Calculated properties

| compound | space group | system | theory | energy relative to the unstrained cell [meV/atom] | mean in-plane stress, positive in tension [GPa] |
|---|---|---|---|---|---|
| tetragonal MgTl$_2$SiSe$_4$ | I$\bar{4}$2m | (001) in-plane biaxial strain of +1% | DFT (PBEsol) | 0.912 | 0.560 |